Formula; Symmetry; System; Functional; Remark; Result; experiment
ScNb4S8; P63/mmc; -; r²SCAN; -; "volume-normalised absorption cross-section of a small spherical particle in water over 400–700 nm 8.4 μm²/μm³; volume-normalised absorption cross-section of a small spherical particle in water over 700–1350 nm 1.5 μm²/μm³"; -
Li2InAl; R-3m; -; r²SCAN; -; E_form -0.26 eV/atom; -
KNaTeBr6; P312; -; MGGAC; doubtful; hole effective mass (harmonic mean over directions) 3.484 m_e; -
Sn3Bi2Se6; P-31m; -; LDA+SOC; doubtful: it includes the strain energy of another functional's geometry; E_form -0.30 eV/atom; -
Bi2Se2S; Pnma; -; r2SCAN+rVV10; -; "density ρ 7.45 g/cm3; energy relative to competing phases 10 meV atom⁻¹; cohesive energy (E_coh) 3.13 eV/atom"; -
Y8PtAs3Se4; R-3m; -; r²SCAN; -; density of states at the Fermi energy 0.51 per eV per atom; -
V6W5Al; Immm; -; r²SCAN; -; "reflectance (λ = 450 nm) 53 %; reflectance (λ = 550 nm) 56 %; reflectance (λ = 633 nm) 60 %; reflectance (λ = 650 nm) 61 %"; -
EuGeS3; P-1; -; r2SCAN+rVV10; -; "stiffness coefficient c44 19.6 GPa; stiffness coefficient c55 16.5 GPa; stiffness coefficient c66 21.6 GPa; stiffness coefficient c14 -1.1 GPa; stiffness coefficient c15 7.9 GPa; stiffness coefficient c16 -6.8 GPa"; -
Mn2FeGe5; P-4n2; at 600 K; r²SCAN; -; "median mean free path of heat-carrying phonons 7.6 nm; median velocity of the phonons responsible for heat conduction 2.5 km s⁻¹; κ-weighted median phonon relaxation time 2.3 ps"; -
Mo2P3As; Cm; (010) facet, 9.4 Å film; BEEF-vdW; -; electron work function 4.58 eV; -
Pt2Ga; Pmma; -; r²SCAN; -; "unscreened Drude plasma frequency ħω_p 1.90 eV; smallest principal value of unscreened ħω_p 1.62 eV; lowest-energy plasmon 21.43 eV; LSPR quality factor −ε′/ε″ (λ = 633 nm) 0.11; solar absorptance at zero transmittance 39 %; luminous transmittance of a 10 nm thick film 15 %"; -
TiTaNb6; Amm2; -; r²SCAN; -; "Ti spin moment magnitude (with SOC) 0.29 μ_B; total spin magnetization with SOC 0.63 μB per formula unit"; -
CoAsO4; I41md; at 600 K; r2SCAN+U; -; "single-grain lattice thermal conductivity κ_l (a axis, 100 nm grain) 8.8 W m-1 K-1; phonon thermal conductivity in the b direction inside one 100 nm grain 8.8 W m-1 K-1; lattice thermal conductivity along the c axis within a single 100 nm grain 16 W m-1 K-1"; -
Cu2BeSnSe4; I-4; interstitial O; r2SCAN, against HSE06's band edges; -; "acceptor level position above E_v 0.70 eV; depth ΔE of the deepest defect level from the closer of E_c and E_v 0.50 eV"; -
SrPtZn; P63/mmc; -; r²SCAN; -; density of states at the Fermi level with spin-orbit coupling 0.38 per eV per atom; -
CuTcCl6; C2/m; -; r2SCAN+U+rVV10; -; magnetization M 0.00 μB/atom; -
ZnC; P-3m1; -; r2SCAN+rVV10; -; "real part of the dielectric constant at a wavelength of 633 nm -0.60; ε″(633 nm) 6.6"; -
6-MnP4; P-1; p-type transport; r2SCAN+SOC; The undoped crystal's own electrons and holes change the coefficient by 10 μV/K or more up to 10¹⁸ per cm³ at 600 K and up to 10¹⁹ at 900 K, and the second set's often at heavier doping and lower temperature too. Those values hang on the gap, and on giving electrons and holes the same relaxation time. r2SCAN usually makes a gap too narrow; peak τ-scaled power factor σS²/τ at 300 K under the constraint abs(S) ≥ 100 μV K⁻¹ 5.9 ×10¹⁰ W/(m K² s); -
Ga2SiSe; I-42d; N on Se's site, in the growth that favours it most; r2SCAN with HSE06 band edges; -; formation energy with the Fermi level at midgap 2.48 eV; -
La2ScNi3Ge4; P-4m2; -; r²SCAN; -; "interband imaginary permittivity ε″ at 3 eV 12; interband imaginary permittivity ε″ at 5 eV 9.6"; -
zinc-blende AlP; -; -; r²SCAN; -; RI 2.706; refractive index 3 (zincblende, 298 K)
Ga2SiTe; I-42d; -; Boltzmann equation in r2SCAN+rVV10; -; "relative coherence contribution to the lattice thermal conductivity at 300 K (BTE, r2SCAN) 0.82 %; κ_L anisotropy (max/min) at 300 K from the r²SCAN phonon BTE 1.15; minimum principal component of κ_ph(300 K) from the BTE at the r²SCAN level 11.13 W m-1 K-1; mean relative phonon linewidth at 300 K (BTE, r2SCAN) 0.59 %; κ_l,avg (300 K, phonon BTE, r2SCAN) 12.21 W m-1 K-1"; -
LaTiRh2Zn; I-4m2; on the lattice of LaTiPt2Zn; GGA-PBEsol; -; frequency of the lowest Γ-point optical mode (negative values denote imaginary frequencies) 80.49 cm-1; -
TlGeIO6; P312; -; r²SCAN; -; calculated lowest direct bandgap including spin-orbit interaction 2.47 eV; -